Computed values

With r²SCAN+U, we obtain for SrCr2O4 in P2_1/m an electron effective mass along [010] of 0.38 mₑ and a me*[100] of 5.9 mₑ. Calculations on TaNb4Zn in P4/mmm with r²SCAN yield a N(EF) of 0.94 per eV per atom. With HSE06, we obtain for DyIr3B2 in P6/mmm an intrinsic σ/τ at 300 K of 390 ×10¹⁸ per Ω m s, an intrinsic σ/τ at 600 K of 390 ×10¹⁸ per Ω m s and an intrinsic σ/τ at 900 K of 390 ×10¹⁸ per Ω m s. With r²SCAN+rVV10, we obtain for PuF5 in I4/m a density-of-states mass of conduction electrons of 28 mₑ, a conduction-band effective DOS at 300 K of 3.7e+21 cm^-3, a separation between the lowest conduction band and the next one of the same spin of 0.29 eV, an effective mass of a hole (m*h) of 45 mₑ, a mh* (DOS) of 23 mₑ and a valence band effective density of states Nv at 300 K of 2.7e+21 cm^-3. With r²SCAN, we obtain for Pd8Pt2Sn in C2/m a formation enthalpy of -0.21 eV atom⁻¹. With r²SCAN and HSE06, we obtain for SrCuF4 in Cmc21 (remark: signs depend on the cell's orientation) a piezoelectric modulus d15 of -1.3 pC/N, a piezoelectric modulus d24 of 21.2 pC/N, a piezoelectric modulus d31 of 1.8 pC/N, a piezoelectric modulus d32 of 2.4 pC/N and a piezoelectric modulus d33 of -5.2 pC/N. Calculations on rhombohedral Sb (+3% (10-10) biaxial strain, out-of-plane dimension fixed) with WC yield a density of states N(E) averaged over approximately EF ± 0.2 eV of 0.093 states/eV per atom. With r²SCAN+rVV10, we obtain for Pm-3m TiRu(110) on Fddd Sc2Te3(001) (remark: this method failed a lab check: work of separation) an ideal work of separation of 1.93 J/m2. With r²SCAN+U, we obtain for double perovskite La2CoPtO6 an unsigned quadrupole coupling constant (QCC) of Co of 90.4 MHz and a frequency of the uppermost Co NQR line of 19.2 MHz. Calculations on NbRh5 in Cmmm with PET-OMAD-S (machine-learned potential) yield a lowest zone-centre optic mode frequency (negative when imaginary) of 148.2 cm^-1. Calculations on ZnInAlTe3Se in P1 with HSE06 with spin–orbit coupling yield an intrinsic σ/τ at 900 K of 6.4e-05 ×10¹⁸ per Ω m s. With r²SCAN, we obtain for Ti2MnRh9 in P4/mmm an occupation n_3d per Ti atom of 2.7, a Ti 3d-band center vs. EF (occupied states) of -2.46 eV, an occupation n_3d per Mn atom of 5.5, a Mn 3d-band center vs. EF (occupied states) of -2.84 eV, an occupation n_4d per Rh atom of 8.2 and a Rh 4d-band center vs. EF (occupied states) of -2.85 eV. With r²SCAN+rVV10, we obtain for Ba2ZnTeS5 in Cmc2_1 an occupation n_5p per Te atom of 3.0, an occupation n_3p per S atom of 5.1 and a VBM-referenced center of mass of the occupied S 3p partial DOS of -1.91 eV. Calculations on MgSiF6 in R-3 with r²SCAN shifted to the HSE06 gap yield a direct absorption onset at α = 1 μm⁻¹ of 10.96 eV, a calculated energy difference ΔE (absorption onset minus band gap) of 0.55 eV, a direct absorption onset at α = 10 μm⁻¹ of 11.32 eV, an optical absorption coefficient for vertical transitions at a wavelength of 589 nm of 0.00 per μm and a η_max of an ideal 0.5 μm thick solar cell (direct transitions only) of 0.0 %. With r²SCAN+rVV10, we obtain for Na3Sr2EuBiP2 in Amm2 a dNN(Na–P) of 2.92 Å, a dNN(Na–Bi) of 3.05 Å, a dNN(Eu–P) of 3.24 Å and a dNN(Sr–P) of 3.27 Å. Calculations on SrCo2SbF8 in P-1 with r²SCAN+U yield an elastic constant C24 of -11.0 GPa, an elastic constant C25 of -2.8 GPa, an elastic constant C26 of -6.8 GPa, an elastic constant C34 of -15.2 GPa, an elastic constant C35 of -5.2 GPa and an elastic constant C36 of -9.1 GPa. Calculations on K3CuF7 in P4/mbm with HSE06 yield a calculated band gap Eg of 0.65 eV. Calculations on Ba2SrTaO6 in P2_1/c with r²SCAN yield a mean atomic volume of 16.4 Å^3/atom. With r²SCAN, we obtain for KAl2VO6 in C2/c an average electron effective mass of 13.00 mₑ. With mBEEF, we obtain for C15 TaV2 ([110] axis strained by -3%, remaining dimensions unchanged) a density of states N(E) averaged over approximately EF ± 0.2 eV of 1.313 states/eV per atom, an energy difference ΔE with respect to the unstrained lattice of 9.723 meV/atom and an applied uniaxial stress (σ > 0 for tension) of -8.495 GPa. With r²SCAN+rVV10, we obtain for Cs2NpCl4F2 in C2/m a mean atomic volume of 30.1 Å^3/atom. With r²SCAN, we obtain for SrPdTeO6 in P312 a Fröhlich α (electrons) of 3.53, a polaron binding energy E_pol (electron) of 177 meV, a polaron mass for electrons of 5.4 mₑ, a hole polaron coupling constant (Froehlich alpha) of 4.20, a polaronic binding energy of a hole of 218 meV and a polaron mass for holes of 11 mₑ. With r²SCAN+rVV10, we obtain for NaTlAu2Te2 in P-3m1 a Bader partial charge averaged over Na sites of 0.86 e, a Bader partial charge averaged over Tl sites of 0.51 e, a Bader partial charge averaged over Au sites of -0.41 e and a Bader partial charge averaged over Te sites of -0.27 e. With HSE06, we obtain for ZnCd2Al2Te6 in P1 a calculated band gap Eg of 2.24 eV. With PBEsol, we obtain for NaSbN2 in R-3m an elastic stiffness c33 of 164.2 GPa, an elastic stiffness c44 of 42.54 GPa, a Hill-averaged Poisson ratio of 0.220, an isotropic aggregate VP of 6.072 km s⁻¹, an aggregate shear-wave velocity VS of 3.639 km s⁻¹ and a Debye temperature ΘD from the average sound velocity of 515.4 K. Calculations on GaTi4N3 in P6_3/mmc with r²SCAN yield a bulk resistivity times mean free path along the axis where the product is largest of 50.8 ×10⁻¹⁶ Ω m². With r²SCAN+rVV10, we obtain for La5BiSb4 in R-3m an imaginary part of the dielectric constant due to interband transitions at 3 eV of 11 and an imaginary part of the dielectric constant due to interband transitions at 5 eV of 10. With r²SCAN+U, we obtain for CuAlO3 in Fddd a max. atomic moment of 0.96 μ_B, a magnetisation μ0M of 0.00 T and an energy advantage of parallel spin alignment over the best alternative arrangement of -9 meV per magnetic atom. With r²SCAN, we obtain for Cu7P12S9Br7 in P6_3mc a convex hull distance ΔE_hull of 0.0 meV/atom, a cohesive energy of the solid of 3.30 eV atom⁻¹ and a ρ_calc of 3.46 g/cm3. With HSE12s, we obtain for Co3Si in Pm-3m a net magnetization of 1.24 μB per atom. With MS0, we obtain for the V_Te⁰ defect (4-fold site) in Sc3Te4 in Pbam (supercell of 28 atoms) a density of states N(E) averaged over approximately EF ± 0.4 eV of 0.442 states/eV per atom. Calculations on W2MoTe6 in Cmcm with optB86b-vdW yield a net magnetization of 0.00 μB per atom.